cesium copper beryllium sulfide (CsCuBeS2) in Cmme by HSE06 hybrid DFT → calculated VBM–CBM gap 2.86 eV
gold indium telluride (AuInTe2) in P-4m2 by HSE06 hybrid DFT → calculated VBM–CBM gap 0.00 eV
TaPtGa in F-43m by WC → calculated VBM–CBM gap 1.00 eV
NaFe3S2O14H6 in C2 by HSE06 hybrid DFT → calculated VBM–CBM gap 3.63 eV
α-MoO3 in Pnma by r2SCAN+rVV10 → calculated VBM–CBM gap 2.32 eV [experiment: optical gap = 3.1 eV (α, orthorhombic, powder, 298 K, approximate, UV-Vis diffuse reflectance)]
Al2PN in Amm2 by HSE12s → calculated VBM–CBM gap 0.96 eV
LaTa2Ni9 intermetallic in R-3m by r2SCAN meta-GGA → calculated VBM–CBM gap 0.00 eV
RhSrTeO6 in P-31c by HSE06 hybrid DFT → calculated VBM–CBM gap 1.80 eV